DFT results

* GdVO4 (P4/nbm): GGA-PBEsol (remark: doubtful) hole effective mass mh* harmonically averaged over directions 1.970 m_0
* C7H4NiO2S7 (C2/c, No. 15), at 1 GPa: vdW-DF-cx (remark: doubtful) hole effective mass mh* harmonically averaged over directions 3.169 m_0